{"compound": "CuAlGeS4", "space_group": "I-4", "system": "Al_Ge, in the growth that favours it most", "method": "r2SCAN with HSE06 band edges", "remark": "further charges may be stable", "defect formation energy at the valence band maximum (q = 0) [eV]": 0.80, "defect formation energy at the valence band maximum (q = -1) [eV]": 1.44}